First-principles data

[DFT (LDA)] Ta2ZnN4 (Fd-3m, #227): unit-cell volume = 640.0 Å³, number of atoms in the cell = 56
[DFT-r2SCAN] Pb2Cd3Se5 (Imm2, #44): unit-cell volume (Z = 2) = 648.8 Å³, volume per atom = 32.44 Å³